| compound | theory | result |
|---|---|---|
| Fm-3m Mg2Sn(111) covered by Pna21 BeSiN2(100) | r²SCAN+rVV10 | interfacial work of separation 1.59 J/m^2; shortest nearest-neighbour distance across the interface 2.02 Å; interfacial dipole 1.28 eV |
| Im-3m Nb(111) covered by Fm-3m Pt(111), fit 3 | r²SCAN+rVV10 | interfacial work of separation 5.32 J/m^2; shortest nearest-neighbour distance across the interface 2.53 Å; work function of Pt minus that of Nb 1.86 eV |